Calculated properties

Au3Cu4Ge (space group #123) | r²SCAN | field gradient Vzz (Ge): -2.16 ×10²¹ V/m² | field gradient's asymmetry (Ge): 0.00 | quadrupole coupling size (Ge): 10.2 MHz | highest NQR line (Ge): 1.71 MHz
a-Fe61Co19Zr14B6 (at.%) | r²SCAN (remark: a learned potential made the glass) | harmonic heat capacity (100 K): 0.234 J/(g K) | harmonic heat capacity (150 K): 0.311 J/(g K) | harmonic heat capacity (200 K): 0.351 J/(g K) | harmonic heat capacity (250 K): 0.374 J/(g K) | harmonic heat capacity (300 K): 0.388 J/(g K) | harmonic heat capacity (400 K): 0.403 J/(g K)
Zn4Cu5 (space group #139) | r²SCAN | unscreened plasma energy of free electrons: 9.48 eV | least unscreened plasma energy over polarisations: 9.36 eV | lowest plasmon: 12.22 eV | plasmonic quality −ε1/ε2 at 633 nm: 6.8 | sunlight absorbed by an opaque piece: 17 % | daylight through a 10 nm film: 50 %
Pd2ScSi (space group #62) | r²SCAN | states at the Fermi level: 0.41 per eV per atom
calcium fluoride (space group #136), evaluated at temperature T = 300 K | r²SCAN | lattice thermal conductivity (a): 6.2 W/(m K) | lattice thermal conductivity (b): 6.2 W/(m K) | lattice thermal conductivity (c): 9.6 W/(m K) [experiment: CaF2 (cubic, Fm-3m): thermal conductivity 10 W/(m K); CaF2 (fluorite, Fm-3m): thermal conductivity 9.71 W/(m K)]
Fe10ZrSc (space group #47) | r2SCAN with spin–orbit coupling | magnetic anisotropy constant: 0.0093 MJ/m³ | magnetic anisotropy energy: 0.0010 meV per magnetic atom | spin magnetisation: 1.59 T
CsRbOsO4 (space group I-4) | r2SCAN+D3(BJ)-ATM | electron effective mass: 3.29 m_e
SbAs3Te6 (space group P21/m), Si substituting for Sb, 1 in 4 | r2SCAN+rVV10 | theoretical widest gap near the Fermi level: 0.330 eV | theoretical gap between filled and empty levels: 0.000 eV
Ir2Mg3Sr4 (space group #12) | r²SCAN | shear modulus: 16.6 GPa | Young's modulus: 41.9 GPa | Poisson ratio: 0.26 | density: 4.95 g/cm³ | hydrostatic bulk modulus: 28.0 GPa | universal anisotropy index: 0.68
WK3O3F3 (space group #146) | LDA | theoretical band gap: 4.5 eV [experiment: WK3O3F3 (phase not stated): band gap 4.3 eV (single crystal, inter-band transition energy)]
ZnAgRuV (space group #216) | EV93 | density of states within about 0.2 eV of the Fermi level: 0.847 states/eV per atom | mean Fermi velocity: 2.923 10⁵ m/s | spin polarisation near the Fermi level: 25.16 % | largest spin moment on one atom: 1.408 μB
magnesium germanium nitride (space group #122) | r²SCAN | volume: 12 Å³/atom
Co4GaGe3 (space group R3), double counting: fixed, kelvin: 600 | r2SCAN+DMFT at 600 K with a fixed double counting, paramagnetic | paramagnet's gap by DMFT: 0.0 eV
GaPd7 (space group #225) | r²SCAN | shear modulus: 45 GPa | Young's modulus: 126 GPa
Bi3Te4 (space group R-3m) | r2SCAN+D4 | volume: 35 Å³/atom
Ca3YMg2C6P4 (space group P3m1) | r²SCAN | volume: 18 Å³/atom
Mg3Ni9C2P (space group P-3m1) | r²SCAN | volume: 12 Å³/atom
Co4Ru (space group #87) | PBEsol+DMFT | largest lasting moment of a d shell in the paramagnet: 0.462 μB | largest instantaneous moment of a d shell: 1.552 μB | mass enhancement of the quasiparticles: 1.740
non-crystalline Al0.5Si0.5O1.29N0.3 | r2SCAN+rVV10 (remark: a learned potential made the glass) | mean Born charge (Al): 2.79 e | mean Born charge (N): -2.10 e | mean Born charge (O): -1.80 e | mean Born charge (Si): 3.17 e
Au6Ga2Al (space group P-62m) | r²SCAN | mean interband ε2 from 800 to 2500 nm: 54
AuBa2P (space group #225), -1.5% (111) biaxial strain | r²SCAN | volume: 30 Å³/atom
Tb2GeTaN5 (space group #36) | r²SCAN | nearest neighbours (Ge–N): 1.85 Å | nearest neighbours (Ta–N): 1.98 Å | nearest neighbours (Tb–N): 2.38 Å
C12H34Gd2N2O26P4 (space group #2) | r2SCAN+rVV10 shifted to the HSE06 gap | refractive index at 589 nm (at 36° from a): 1.58 | refractive index at 589 nm (at 30° from c): 1.61 | refractive index at 589 nm (at 44° from b): 1.63
low quartz (silica), Ga_Si-Cu_i | HSE (remark: the host may rearrange around Ga_Si–Cu_i(-2); the host may rearrange around Cu_i(-1)) | binding energy (positive if they attract) (Fermi level at the conduction band's bottom): -0.23 eV